Calculated properties

At the DFT-HSE06 level, Y4BNS2 in P2/m shows a conventional cell volume of 151.7 Å³ and a number of formula units Z of 1. According to PET-OMat-S (machine-learned potential), SrNiSi in P4/nmm has a conventional cell volume (Z = 2) of 142.5 Å³. According to r2SCAN+D3(BJ), solid hydrogen peroxide (HO) has a conventional cell volume (16 atoms) of 118.6 Å³ and a volume per atom of 7.410 Å³. At the DFT-r2SCAN level, AlBN2 in R3m shows a conventional cell volume (hexagonal axes, Z = 3) of 98.38 Å³. At the DFT-r2SCAN level, In3NPSb in Cm shows a conventional cell volume (12 atoms) of 298.0 Å³. According to DFT-r2SCAN, Ag2Te3 in Fdd2 has a conventional cell volume (Z = 8) of 1243 Å³. According to DFT-r2SCAN, Sr2AuAs in Fm-3m has a conventional cell volume of 441.6 Å³ and a number of formula units Z of 4. At the optPBE-vdW level, Ag2InAlS2Se2 in P1 shows a conventional cell volume of 203.4 Å³ and a number of atoms in the cell of 8.